Computed values

| Crystal | Symmetry | Case | Functional | Remark | Result |
|---|---|---|---|---|---|
| SeTeZn2 | No. 156 | selenium monovacancy (VSe) | HSE06 | - | transition level above valence band (+2/0) 0.66 eV; transition level below conduction band (+2/0) 0.84 eV |
| Ga3AlP4 | I-42m | Si on Ga's site, site 2a at 0 0 0 | HSE06 | - | transition level above valence band (+1/0) 2.24 eV; transition level below conduction band (+1/0) 0.04 eV |
| HgMg2Te3 | No. 9 | lanthanum atom occupying a mercury lattice site (LaHg) | r2SCAN+rVV10 with HSE06 band edges | - | transition level above valence band (+1/-1) 1.64 eV; transition level below conduction band (+1/-1) 0.43 eV |
| C15H10Cl2O | No. 2 | carbon monovacancy (VC), atomic position 2i: 0.42, 0.48, 0.32 | DD-RSH-CAM | - | transition level above valence band (+1/0) 0.73 eV; transition level below conduction band (+1/0) 3.48 eV |
| NOSe2Tb3 | No. 12 | selenium-on-nitrogen antisite defect (SeN) | HSE06 | 4f levels left out | transition level above valence band (+1/0) 2.88 eV; transition level below conduction band (+1/0) 0.06 eV |
| N3NbSr2 | No. 15 | nitrogen monovacancy (VN), 8f site at (0.17, 0.34, 0.37) | r2SCAN with HSE06 band edges | further charges may be stable | transition level above valence band (+3/+2) 0.09 eV; transition level below conduction band (+3/+2) 3.27 eV; transition level above valence band (+2/+1) 1.18 eV; transition level below conduction band (+2/+1) 2.18 eV; transition level above valence band (+1/0) 2.48 eV; transition level below conduction band (+1/0) 0.88 eV |
| scheelite-type F4SrZn | - | lithium atom occupying a strontium lattice site (LiSr) | HSE06 | - | transition level above valence band (+1/0) 0.61 eV; transition level below conduction band (+1/0) 7.00 eV; transition level above valence band (0/-1) 0.89 eV; transition level below conduction band (0/-1) 6.71 eV |
| Bi3LaSe6 | No. 11 | nitrogen atom occupying a selenium lattice site (NSe), Wyckoff 2e, x = 0.97, y = 0.25, z = 0.11 | r2SCAN+rVV10 with HSE06 band edges | further charges may be stable | transition level above valence band (+2/-1) 0.26 eV; transition level below conduction band (+2/-1) 1.31 eV |